DFT results

formula; space group; method; volume [A^3/atom]
monoclinic S5Sb2Si; C2/c; r2SCAN+rVV10; 28
monoclinic AlLuO3; P21/m; r²SCAN; 13